DFT-r2SCAN predicts that PdSc2Se (Cmcm, no. 63) has a unit cell volume (16 atoms) of 314.9 Å³.
r²SCAN+rVV10 gives KLaCu2Sb2S6 (Pmn21) a unit cell volume (24 atoms) of 534.7 Å³.
PET-OMat-S (machine-learned potential) predicts that CoW2 (Fmmm, no. 69) has a unit cell volume (12 atoms) of 170.4 Å³.
DFT-r2SCAN gives Nb2La3N6 (I4/mmm, no. 139) a unit cell volume (Z = 2) of 334.8 Å³ and a volume per atom of 15.22 Å³.
SevenNet-l3i5 (machine-learned potential) gives NiFe (Pm-3m, no. 221) a unit cell volume of 22.56 Å³ and a number of atoms in the cell of 2.
DFT-PBEsol predicts that SnSi3C4 (P-43m, no. 215) has a unit cell volume of 92.53 Å³, a number of formula units Z of 1 and a volume per atom of 11.57 Å³.
DFT-PBEsol predicts that Heusler GaNi2Zr (Fm-3m, no. 225) has a unit cell volume of 219.6 Å³, a number of formula units Z of 4 and a volume per atom of 13.72 Å³.
DFT-r2SCAN predicts that SeMoO6 (Cmmm) has a unit cell volume (Z = 6) of 630.1 Å³.
DFT-PBEsol predicts that Au2YMg (Fm-3m, no. 225) has a unit cell volume (Z = 4) of 319.9 Å³.
DFT-r2SCAN predicts that Na2Zn(SeO4)2·2H2O (P-1, no. 2) has a unit cell volume (Z = 1) of 204.2 Å³.
r²SCANh predicts that Bi2O5Te (Cm, no. 8) has a unit cell volume of 260.3 Å³ and a number of formula units Z of 2.
DFT (LDA) predicts that Zr2Sn3Se10 (C2/m) has a unit cell volume (30 atoms) of 740.0 Å³.
SOGGA predicts that CdAgCu (I4mm) has a unit cell volume (Z = 2) of 93.91 Å³.
DFT-r2SCAN predicts that AuPd3 (I4/mmm) has a unit cell volume (8 atoms) of 124.4 Å³.
r²SCAN+rVV10 gives Th2CeSr3As6 (C2/m, no. 12) a unit cell volume (Z = 2) of 696.0 Å³.
DFT-r2SCAN gives Ba6Si5N2 (Pmmn, no. 59) a unit cell volume of 743.6 Å³ and a number of atoms in the cell of 26.
DFT-r2SCAN predicts that Al2InNP2 (P3m1, no. 156) has a unit cell volume (6 atoms) of 111.7 Å³.
r²SCAN+U predicts that Ni3Mn2W(PO4)6 (P1) has a unit cell volume (Z = 1) of 439.6 Å³ and a volume per atom of 12.21 Å³.
DFT-PBEsol gives Zn2P2S6 (C2/m) a unit cell volume of 400.6 Å³ and a number of atoms in the cell of 20.
DFT-r2SCAN gives IrFe5Si2 (R3m, no. 160) a unit cell volume (hexagonal axes, Z = 3) of 280.6 Å³.
PET-MAD-S 1.6 (machine-learned potential) predicts that InB3As2Sb2 (R3m, no. 160) has a unit cell volume (hexagonal axes) of 459.9 Å³ and a number of formula units Z of 3.
DFT (LDA) predicts that Al3PAsSb (P3m1, no. 156) has a unit cell volume of 140.5 Å³ and a number of formula units Z of 1.
DFT-PBEsol gives PbAc2Th2O6 (I4/mmm) a unit cell volume of 423.5 Å³ and a number of atoms in the cell of 22.
DFT-HSE06 predicts that Ga16ScLa15O48 (R32, no. 155) has a unit cell volume (hexagonal axes, Z = 3) of 2801 Å³.
DFT-r2SCAN gives Sn4La2NaKO12 (I4/mmm, no. 139) a unit cell volume of 533.1 Å³ and a number of atoms in the cell of 40.
rev-vdW-DF2 gives InSiS3 (P-31m, no. 162) a unit cell volume of 218.6 Å³, a number of atoms in the cell of 10 and a volume per atom of 21.86 Å³.
DFT-r2SCAN predicts that Ag3SCl (R32, no. 155) has a unit cell volume (hexagonal axes) of 331.8 Å³, a number of formula units Z of 3 and a volume per atom of 22.12 Å³.
DFT-PBEsol gives Al3Cu3SiSe8 (P-4, no. 81) a unit cell volume (15 atoms) of 329.4 Å³.
DFT-PBEsol predicts that Rh3CoTiMg3 (I212121, no. 24) has a unit cell volume (32 atoms) of 451.3 Å³ and a volume per atom of 14.10 Å³.
DFT-r2SCAN gives Mg3B10 (C2/m, no. 12) a unit cell volume (Z = 2) of 248.8 Å³.
DFT-r2SCAN gives CdZn2BeS4 (P-42m, no. 111) a unit cell volume (8 atoms) of 155.8 Å³.
HSE06+D3 predicts that hexagonal BeLiSb has a unit cell volume of 93.30 Å³ and a number of atoms in the cell of 6.